First-principles data

According to r2SCAN meta-GGA, Mn5As (space group Cmmm) has a plasma frequency of 3.36 eV, a rms Fermi velocity of 3.36 ×10⁵ m/s, a resistivity times mean free path of 15.5 ×10⁻¹⁶ Ω m², a lowest plasma frequency of 2.26 eV, a highest plasma frequency of 3.83 eV and a resistivity times mean free path along best axis of 12.3 ×10⁻¹⁶ Ω m².

At the r2SCAN meta-GGA level, Sr2CaAu (space group Pnma) shows a plasma frequency of 2.12 eV, a rms Fermi velocity of 2.92 ×10⁵ m/s, a resistivity times mean free path of 35.3 ×10⁻¹⁶ Ω m², a lowest plasma frequency of 1.82 eV, a highest plasma frequency of 2.52 eV and a resistivity times mean free path along best axis of 25.3 ×10⁻¹⁶ Ω m².

According to r2SCAN meta-GGA, Zr2TaGe2 (space group P4/mbm) has a plasma frequency of 3.45 eV, a rms Fermi velocity of 4.91 ×10⁵ m/s, a resistivity times mean free path of 21.0 ×10⁻¹⁶ Ω m², a lowest plasma frequency of 3.26 eV, a highest plasma frequency of 3.55 eV and a resistivity times mean free path along best axis of 20.1 ×10⁻¹⁶ Ω m².

At the r2SCAN meta-GGA level, Sc2Pd2Al3 (space group C2/m) shows a plasma frequency of 3.93 eV, a rms Fermi velocity of 4.23 ×10⁵ m/s, a resistivity times mean free path of 15.2 ×10⁻¹⁶ Ω m², a lowest plasma frequency of 2.84 eV, a highest plasma frequency of 4.50 eV and a resistivity times mean free path along best axis of 12.0 ×10⁻¹⁶ Ω m².

According to r2SCAN meta-GGA, LiN (space group Immm) has a plasma frequency of 3.83 eV, a rms Fermi velocity of 5.32 ×10⁵ m/s, a resistivity times mean free path of 18.8 ×10⁻¹⁶ Ω m², a lowest plasma frequency of 2.16 eV, a highest plasma frequency of 5.84 eV and a resistivity times mean free path along best axis of 8.78 ×10⁻¹⁶ Ω m².

At the r2SCAN meta-GGA level, CaCu2In3 (space group P6/mmm) shows a plasma frequency of 5.81 eV, a rms Fermi velocity of 10.2 ×10⁵ m/s, a resistivity times mean free path of 15.4 ×10⁻¹⁶ Ω m², a lowest plasma frequency of 5.67 eV, a highest plasma frequency of 5.88 eV and a resistivity times mean free path along best axis of 15.3 ×10⁻¹⁶ Ω m².

According to r2SCAN meta-GGA, V4SiC2 (space group Cmcm) has a plasma frequency of 2.57 eV, a rms Fermi velocity of 2.27 ×10⁵ m/s, a resistivity times mean free path of 18.2 ×10⁻¹⁶ Ω m², a lowest plasma frequency of 2.47 eV, a highest plasma frequency of 2.69 eV and a resistivity times mean free path along best axis of 16.4 ×10⁻¹⁶ Ω m².

According to r2SCAN meta-GGA, SrPt2ZnSi2 (space group P-3m1) has a plasma frequency of 6.03 eV, a rms Fermi velocity of 9.74 ×10⁵ m/s, a resistivity times mean free path of 13.7 ×10⁻¹⁶ Ω m², a lowest plasma frequency of 1.28 eV, a highest plasma frequency of 7.33 eV and a resistivity times mean free path along best axis of 9.35 ×10⁻¹⁶ Ω m².

At the r2SCAN meta-GGA level, LaYCo2Si2 (space group P4mm) shows a plasma frequency of 2.00 eV, a rms Fermi velocity of 2.72 ×10⁵ m/s, a resistivity times mean free path of 37.1 ×10⁻¹⁶ Ω m², a lowest plasma frequency of 1.36 eV, a highest plasma frequency of 2.25 eV and a resistivity times mean free path along best axis of 29.8 ×10⁻¹⁶ Ω m².

At the r2SCAN meta-GGA level, CoFeRhS4 (space group P4122) shows a plasma frequency of 0.39 eV, a rms Fermi velocity of 1.30 ×10⁵ m/s, a resistivity times mean free path of 534 ×10⁻¹⁶ Ω m², a lowest plasma frequency of 0.30 eV, a highest plasma frequency of 0.52 eV and a resistivity times mean free path along best axis of 341 ×10⁻¹⁶ Ω m².

According to r2SCAN meta-GGA, CaNi2AsP (space group I4mm) has a plasma frequency of 4.57 eV, a rms Fermi velocity of 5.29 ×10⁵ m/s, a resistivity times mean free path of 12.8 ×10⁻¹⁶ Ω m², a lowest plasma frequency of 4.26 eV, a highest plasma frequency of 5.13 eV and a resistivity times mean free path along best axis of 10.7 ×10⁻¹⁶ Ω m².

At the r²SCAN+U level, PuCm2O6 (space group P-3m1) shows a plasma frequency of 1.20 eV, a rms Fermi velocity of 1.51 ×10⁵ m/s, a resistivity times mean free path of 55.2 ×10⁻¹⁶ Ω m², a lowest plasma frequency of 0.17 eV, a highest plasma frequency of 1.47 eV and a resistivity times mean free path along best axis of 37.2 ×10⁻¹⁶ Ω m².

According to r2SCAN meta-GGA, MgZrPdAu (space group F-43m) has a plasma frequency of 5.46 eV, a rms Fermi velocity of 5.89 ×10⁵ m/s and a resistivity times mean free path of 10.2 ×10⁻¹⁶ Ω m².

At the r2SCAN meta-GGA level, MnAgAu4Al2 (space group R-3m) shows a plasma frequency of 5.82 eV, a rms Fermi velocity of 8.35 ×10⁵ m/s, a resistivity times mean free path of 13.5 ×10⁻¹⁶ Ω m², a lowest plasma frequency of 5.02 eV, a highest plasma frequency of 6.18 eV and a resistivity times mean free path along best axis of 12.1 ×10⁻¹⁶ Ω m².

At the r2SCAN meta-GGA level, Hf3NbZn2 (space group P4/mmm) shows a plasma frequency of 4.38 eV, a rms Fermi velocity of 3.84 ×10⁵ m/s, a resistivity times mean free path of 10.7 ×10⁻¹⁶ Ω m², a lowest plasma frequency of 2.20 eV, a highest plasma frequency of 5.14 eV and a resistivity times mean free path along best axis of 7.98 ×10⁻¹⁶ Ω m².

According to r2SCAN meta-GGA, Ca2Ni3Si2 (space group C2/m) has a plasma frequency of 3.62 eV, a rms Fermi velocity of 4.13 ×10⁵ m/s, a resistivity times mean free path of 17.6 ×10⁻¹⁶ Ω m², a lowest plasma frequency of 1.39 eV, a highest plasma frequency of 4.90 eV and a resistivity times mean free path along best axis of 10.5 ×10⁻¹⁶ Ω m².

At the r2SCAN meta-GGA level, Ag2SbTe (space group Amm2) shows a plasma frequency of 5.61 eV, a rms Fermi velocity of 8.98 ×10⁵ m/s, a resistivity times mean free path of 15.6 ×10⁻¹⁶ Ω m², a lowest plasma frequency of 3.01 eV, a highest plasma frequency of 8.20 eV and a resistivity times mean free path along best axis of 8.62 ×10⁻¹⁶ Ω m².

According to r2SCAN meta-GGA, V2RuGa (space group Immm) has a plasma frequency of 3.60 eV, a rms Fermi velocity of 2.76 ×10⁵ m/s, a resistivity times mean free path of 11.6 ×10⁻¹⁶ Ω m², a lowest plasma frequency of 2.19 eV, a highest plasma frequency of 4.13 eV and a resistivity times mean free path along best axis of 8.42 ×10⁻¹⁶ Ω m².

At the r2SCAN meta-GGA level, GdNi (space group Cmcm) shows a plasma frequency of 4.22 eV, a rms Fermi velocity of 4.52 ×10⁵ m/s, a resistivity times mean free path of 13.3 ×10⁻¹⁶ Ω m², a lowest plasma frequency of 3.34 eV, a highest plasma frequency of 4.85 eV and a resistivity times mean free path along best axis of 10.5 ×10⁻¹⁶ Ω m².

At the r²SCAN+rVV10 level, SrIr4Bi12 (space group Im-3) shows a plasma frequency of 2.40 eV, a rms Fermi velocity of 4.12 ×10⁵ m/s and a resistivity times mean free path of 41.9 ×10⁻¹⁶ Ω m².

At the r2SCAN meta-GGA level, Ba4PdAg3 (space group Pmm2) shows a plasma frequency of 3.08 eV, a rms Fermi velocity of 4.28 ×10⁵ m/s, a resistivity times mean free path of 23.7 ×10⁻¹⁶ Ω m², a lowest plasma frequency of 2.14 eV, a highest plasma frequency of 3.59 eV and a resistivity times mean free path along best axis of 18.3 ×10⁻¹⁶ Ω m².

At the r²SCAN+rVV10 level, Y5Zn2Te2 (space group Cmce) shows a plasma frequency of 1.37 eV, a rms Fermi velocity of 1.76 ×10⁵ m/s, a resistivity times mean free path of 51.2 ×10⁻¹⁶ Ω m², a lowest plasma frequency of 1.32 eV, a highest plasma frequency of 1.43 eV and a resistivity times mean free path along best axis of 48.1 ×10⁻¹⁶ Ω m².

According to r2SCAN meta-GGA, KV10S16 (space group P2/c) has a plasma frequency of 0.50 eV, a rms Fermi velocity of 1.37 ×10⁵ m/s, a resistivity times mean free path of 286 ×10⁻¹⁶ Ω m², a lowest plasma frequency of 0.09 eV, a highest plasma frequency of 0.72 eV and a resistivity times mean free path along best axis of 142 ×10⁻¹⁶ Ω m².

According to r2SCAN meta-GGA, HfTi2Ni2 (space group P4/mbm) has a plasma frequency of 2.57 eV, a rms Fermi velocity of 1.99 ×10⁵ m/s, a resistivity times mean free path of 16.8 ×10⁻¹⁶ Ω m², a lowest plasma frequency of 2.19 eV, a highest plasma frequency of 3.21 eV and a resistivity times mean free path along best axis of 11.1 ×10⁻¹⁶ Ω m².